First-principles data

* RbLi2InBr6 (space group No. 148): r2SCAN+rVV10 convex hull distance ΔE_hull 18 meV/atom, atomization energy per atom 3.06 eV/atom, density ρ 3.60 g/cm^3